HfTi3Zr4N2 (Fmmm, no. 69) by HSE12 → cell volume 672.8 Å³, number of atoms in the cell 40, volume per atom 16.82 Å³
V7Pt (Im-3m) by r²SCAN → unit cell volume 213.4 Å³, number of atoms in the cell 16
MgPt2Al2 (Pmmn, no. 59) by r²SCAN → conventional cell volume (Z = 2) 165.8 Å³, volume per atom 16.58 Å³
Heusler HfNi2Al (Fm-3m) by GGA-PBEsol → cell volume V 217.8 Å³, number of formula units Z 4, volume per atom 13.61 Å³
In12P6As3BiSb2 (P1, no. 1) by PET-OMat-S (machine-learned potential) → conventional cell volume 717.4 Å³, number of atoms in the cell 24
Zr2SnS6 (P-31m, no. 162) by r2SCAN+rVV10 → volume of the conventional unit cell 208.6 Å³, number of formula units Z 1, volume per atom 23.18 Å³
NbIr (Cmcm, no. 63) by r²SCAN → volume of the conventional unit cell (Z = 4) 131.1 Å³, volume per atom 16.38 Å³
BaSrW2O6 (Fm-3m, no. 225) by PET-OMat-S (machine-learned potential) → cell volume 569.5 Å³, number of formula units Z 4
Pb4CGe3 (P3m1, no. 156) by optB88-vdW → cell volume 226.4 Å³, number of formula units Z 1, volume per atom 28.30 Å³
MgCdIn3AlO8 (R3m, no. 160) by MACE-MPA-0 (machine-learned potential) → conventional cell volume (hexagonal axes) 543.1 Å³, number of atoms in the cell 42, volume per atom 12.93 Å³
Al2Te3 (aluminium telluride) (I4_1md, no. 109) by CHGNet 0.3.0+D3(BJ) (machine-learned potential) → unit cell volume (20 atoms) 637.3 Å³, volume per atom 31.86 Å³
Au4Ga3P3 (P3m1, no. 156) by PET-OMAD-S (machine-learned potential) → conventional cell volume 181.7 Å³, number of atoms in the cell 10
Ni3Ag2Al (C2/m, no. 12) by r²SCAN → cell volume V 156.8 Å³, number of formula units Z 2
dolomite CaMgC2O6 (R-3, no. 148) by rev-vdW-DF2 → volume of the conventional unit cell (hexagonal axes) 327.5 Å³, number of formula units Z 3, volume per atom 10.92 Å³
NpZn3P3 (P6_3/mmc, no. 194) by r²SCAN → unit cell volume (Z = 2) 273.7 Å³
Zn4Se2STe (Cm, no. 8) by N12 → volume of the conventional unit cell (16 atoms) 368.4 Å³
HfTi2O6 (C2/c, no. 15) by r²SCAN → cell volume (36 atoms) 402.8 Å³
ZnHfO3 (R-3) by r²SCAN → cell volume V (hexagonal axes, Z = 6) 345.9 Å³, volume per atom 11.53 Å³
TaNbN2 (Imm2, no. 44) by PET-OMAD-S (machine-learned potential) → unit cell volume (8 atoms) 85.22 Å³
Ba4P (Fdd2, no. 43) by r²SCAN → volume of the conventional unit cell 2202 Å³, number of formula units Z 8
PtFe15 (Pm-3m) by MACE-MPA-0 (machine-learned potential) → unit cell volume 195.0 Å³, number of atoms in the cell 16
TiF4 (titanium tetrafluoride) (Pmmn, no. 59) by r2SCAN+rVV10 → unit-cell volume (Z = 6) 437.7 Å³
Ti2Fe2Ru2AlSiH (Pmmm, no. 47) by r²SCAN → cell volume 105.1 Å³, number of atoms in the cell 9
KP (P212121) by HSE → volume of the unit cell 452.0 Å³, number of formula units Z 8, volume per atom 28.25 Å³
NiCuSn (I4mm) by BLYP → unit cell volume 96.96 Å³, number of formula units Z 2
LiSn2As2 (R-3m, no. 166) by rVV10 → unit cell volume (hexagonal axes) 372.0 Å³, number of atoms in the cell 15
Ba3N (P6_3/mcm, no. 193) by r2SCAN+rVV10 → volume of the unit cell (8 atoms) 358.2 Å³, volume per atom 44.78 Å³
Mn5Al3 (Im-3m, no. 229) by r²SCAN → volume of the conventional unit cell 226.6 Å³, number of formula units Z 2
AgAl2Cu2 (P4/m) by SCAN+rVV10 → volume of the conventional unit cell (Z = 2) 134.1 Å³
Cs4Au2SbAs (Amm2, no. 38) by PBEsol+D3(BJ) → unit cell volume 555.5 Å³, number of formula units Z 2
MnPdZn (P4/mmm) by r²SCAN → unit cell volume (12 atoms) 171.5 Å³
AsAlO3 (R3m, no. 160) by SevenNet-l3i5+D3(BJ) (machine-learned potential) → cell volume (hexagonal axes) 169.4 Å³, number of atoms in the cell 15